Calculated properties

With r2SCAN, we obtain for Tl2SrSnO6 (R3, rhombohedral) a mean Bader charge (Tl) of 1.56 e, a mean Bader charge (Sr) of 1.63 e, a mean Bader charge (Sn) of 2.53 e and a mean Bader charge (O) of -1.21 e.
With HSE06, we obtain for Sr2CaMgCl8 (Cmmm, orthorhombic) (+2% biaxial strain in the (100) plane, other dimensions held) a computed smallest direct gap of 6.093 eV, an energy relative to the unstrained cell of 4.904 meV/atom and a mean in-plane stress, positive in tension of 1.429 GPa.